Calculated properties

We ran r2SCAN, Reuss's bound at 300 K on PuMnAl2 (space group Cmcm) and found that its r2SCAN-calculated K_Reuss at room temperature is 55.9 GPa.
When Ga2GeS (space group I-42d, no. 122) is calculated with r2SCAN, Reuss's bound at 300 K, the r2SCAN-calculated K_Reuss at room temperature is 62.2 GPa.